Calculated properties

Formula  Space group  System  Theory  Remark  Result
TaRuSb  F-43m  -  r2SCAN+rVV10  -  net magnetization 0.00 μB per atom
InRuLa3  P6_3/mmc  -  r²SCAN  -  bare intraband plasma frequency ħω_p 2.11 eV; smallest principal Drude plasma energy ħω_p 2.05 eV; lowest plasmon energy 10.68 eV; LSPR quality factor −ε′/ε″ (λ = 633 nm) 0.22; αs (opaque sample) 42 %; T_lum (film thickness 10 nm) 29 %
PtRuNiV  Pmmm  -  r²SCAN  -  saturation magnetic polarisation Js 0.14 T; spin polarization at the Fermi level -58 %
CuMg30CrO32  P4/mmm  -  r2SCAN+U  -  ΔE to next VB (same spin) 0.19 eV; separation of the valence-band edges of the two spin channels 0.03 eV
Np2Sr2O7  P2_1/m  237Np Mössbauer spectrum  r²SCAN  -  average isomer shift relative to NpAl2 -33 mm/s
Zr3HfSc6  P2_1/m  -  r²SCAN  -  ωp 2.21 eV; RMS Fermi velocity 2.01 ×10⁵ m/s; resistivity–mean free path product (ρλ) 21.7 ×10⁻¹⁶ Ω m²; lowest free-carrier plasma energy 1.13 eV; ħω_p (max) 3.06 eV; product of bulk resistivity and mean free path (ρ0λ) along the optimal axis 12.0 ×10⁻¹⁶ Ω m²
SnSb2Te4  R-3m  -  r2SCAN+rVV10 and r2SCAN  -  valence-band Fröhlich constant 0.189; polaron binding energy Ep (holes) 2.8 meV; polaron-renormalized hole effective mass 0.092 m0; effective longitudinal optical phonon frequency 15 meV
MnAgO4  P2_1/c  native oxygen interstitial (O_i)  r2SCAN with HSE06 band edges  -  ZPL position for electron capture by a center of charge +1 0.83 eV; Franck–Condon relaxation energy on electron trapping by the +1 charge state 0.12 eV; peak photon energy emitted if electron capture by the +1 charge state is radiative 0.71 eV; emission FWHM at 300 K for electron capture in charge state +1 0.18 eV
Ti6Bi7YO24  P1  gap: own, wavelength: 633, pitch: 285, height: 316  Meep, on r2SCAN  -  flat-lens zone efficiency η under 633 nm illumination 66 %
MnThN3  Pm-3m  double counting: following, bands: pbesol, kelvin: 600  PBEsol+DMFT at 600 K  -  DMFT magnetic-ion character of the band-edge states (lesser of the two edge values, 0 if there is no gap or a broad band defines it) 0.00 %
SbSBr  Pnma  at a temperature of 300 K  r2SCAN+rVV10  -  frequency at 50% cumulative lattice thermal conductivity for 100 nm grains 44 cm-1; frequency at 90% cumulative lattice thermal conductivity for 100 nm grains 108 cm-1
RuHf6TeSe  P-6  -  r²SCAN  -  cell volume per atom 20.1 Å^3/atom
CsFeInH6  P312  -  r²SCAN  -  average Cs Bader charge 0.82 e; average Fe Bader charge 0.43 e; average In Bader charge 1.18 e; average H Bader charge -0.41 e
Au3Na2KAsP  Cm  Cm ordering  PET-OMat-S (machine-learned potential)  -  cell volume per atom 24.5 Å^3/atom
TiFe2Co2Au  Imm2  -  GGA-PBEsol  doubtful  cell volume per atom 12.3 Å^3/atom
Y2C3N6  C2/m  copper interstitial (Cu_i)  HSE  -  (+2/+1) defect level above the top of the valence band 0.38 eV; (+2/+1) defect level below the bottom of the conduction band 3.19 eV; (+1/0) defect level above the top of the valence band 2.80 eV; (+1/0) defect level below the bottom of the conduction band 0.77 eV; (0/−1) defect level above the top of the valence band 3.20 eV; (0/−1) defect level below the bottom of the conduction band 0.37 eV
non-crystalline Te51Sb18Se17Ge14  -  -  r2SCAN+rVV10  a learned potential made the glass; this method failed its lab check; its conductivities tend to be low  thermal conductivity (Allen-Feldman, 100 K) 0.127 W/m-K; thermal conductivity (Allen-Feldman, 150 K) 0.132 W/m-K; thermal conductivity (Allen-Feldman, 200 K) 0.133 W/m-K; thermal conductivity (Allen-Feldman, 250 K) 0.134 W/m-K; thermal conductivity (Allen-Feldman, 400 K) 0.135 W/m-K; thermal conductivity (Allen-Feldman, 500 K) 0.135 W/m-K
OsTl3Br7  P1  -  r2SCAN+rVV10  -  cell volume per atom 30.2 Å^3/atom
Sn2Au4CaBa  R-3m  -  r²SCAN  -  Ba 5p electron count per atom (filled states) 6.0; occupied Ba 5p band center relative to the Fermi level -13.64 eV; Au 5d electron count per atom (filled states) 9.8; occupied Au 5d band center relative to the Fermi level -4.54 eV; Sn 5s electron count per atom (filled states) 1.7; occupied Sn 5s band center relative to the Fermi level -7.13 eV
ZnCu2Pt5Y2  P4/mbm  -  r²SCAN  -  E_f -0.84 eV/atom
CdMgTeSe  P4mm  superlattice period 2 + 2  TM  -  average DOS within approximately ±0.4 eV of the Fermi level 0.142 states/eV per atom
CdAgKSeS  P-1  -  r2SCAN+D4  doubtful: it includes the strain energy of another functional's geometry  formation energy referenced to the P2/c phases of KAgCdSe2 and KAgCdS2 -0.47 meV atom⁻¹
Nb1.5Ti1.5B4  Immm  random alloy  r²SCAN  -  E_f -0.95 eV/atom
cubic TiRb2F6  Fm-3m  holes  r2SCAN+SOC  The holes are so heavy that they may hop rather than move in bands, which the calculation assumes  Seebeck coefficient at 900 K and a carrier concentration of 1e+18 cm⁻³ 914 uV/K; Seebeck coefficient at 900 K and a carrier concentration of 1e+19 cm⁻³ 715 uV/K; Seebeck coefficient at 900 K and a carrier concentration of 1e+20 cm⁻³ 517 uV/K; Seebeck coefficient at 900 K and a carrier concentration of 1e+21 cm⁻³ 318 uV/K
In2Cu2Mg4SrBa  P4mm  superlattice period 1 + 1  vdW-DF-cx  doubtful: it includes the strain energy of another functional's geometry  E_f -0.18 eV/atom
Sr2(CN2)Cl2  C2/m  interstitial H  r2SCAN with HSE06 band edges  -  (+1/−1) defect level above the top of the valence band 3.07 eV; (+1/−1) defect level below the bottom of the conduction band 2.39 eV
Ba4Zr3S10  I4/mmm  -  r2SCAN+rVV10  -  E_f -2.19 eV/atom
FeTaSi  Pnma  -  r²SCAN  -  d(log moment)/d(log volume) 2.14; B 195 GPa
Cd3Rb2O4  C2/c  -  r²SCAN  -  calculated direct gap Eg^dir 1.17 eV
Ga4Ru5Fe  P4/mmm  -  r²SCAN  -  modulus of elasticity in shear 107 GPa; Young's modulus 277 GPa; ν 0.30; calculated density 10.4 g/cm³; B 229 GPa; universal anisotropy factor AU 0.36
Li3N  P6/mmm  -  r2SCAN+SOC  -  900 K intrinsic carrier concentration 1.5e+16 cm⁻³
Mg4Se3S  R3m  bismuth atom occupying a selenium lattice site (BiSe)  the study of a defect (r2SCAN+rVV10, against HSE06's band edges)  -  mid-gap defect formation energy in the most favourable chemical-potential limit 1.75 eV